Calculated properties

DFT (r2SCAN) run on Heusler TiRu2Al in Fm-3m finished: conventional cell volume = 221.8 Å³, number of atoms in the cell = 16
PET-MAD-S 1.6 (machine-learned potential) run on trigonal TiV5 in P-3m1, No. 164 finished: conventional cell volume = 83.94 Å³, number of atoms in the cell = 6
DFT (PBE) run on SrRu2GaGe in Fdd2 finished: conventional cell volume (Z = 8) = 838.8 Å³
DFT (r2SCAN) run on RhGa2 in Fm-3m finished: conventional cell volume = 199.7 Å³, number of atoms in the cell = 12, volume per atom = 16.64 Å³
DFT (r2SCAN) run on rhombohedral C2TiV in R-3m, No. 166 finished: conventional cell volume (hexagonal axes, 12 atoms) = 113.6 Å³, volume per atom = 9.470 Å³
DFT (PBEsol) run on rhombohedral Al2InO6Sc in R3, No. 146 finished: conventional cell volume (hexagonal axes, Z = 3) = 309.3 Å³, volume per atom = 10.31 Å³
DFT (PBEsol) run on orthorhombic CGaV3 in Cmcm, No. 63 finished: conventional cell volume (20 atoms) = 238.2 Å³, volume per atom = 11.91 Å³
PET-OMat-S (machine-learned potential) run on AgLiZnS2 in I-4m2 finished: conventional cell volume = 180.6 Å³, number of atoms in the cell = 10
rMS-RPBEl run on orthorhombic AlGePt2 in Pmc21, No. 26 finished: conventional cell volume (8 atoms) = 127.0 Å³, volume per atom = 15.87 Å³
DFT (r2SCAN) run on tetragonal ordered AuNiAs0.5P0.5 in P4mm, No. 99 finished: conventional cell volume (6 atoms) = 90.11 Å³, volume per atom = 15.02 Å³
DFT (r2SCAN) run on rhombohedral SiTiV in R3m, No. 160 finished: conventional cell volume (hexagonal axes) = 561.9 Å³, number of formula units Z = 12
PET-MAD-S 1.6 (machine-learned potential) run on trigonal Ge5Sn in P3m1, No. 156 finished: conventional cell volume = 150.5 Å³, number of formula units Z = 1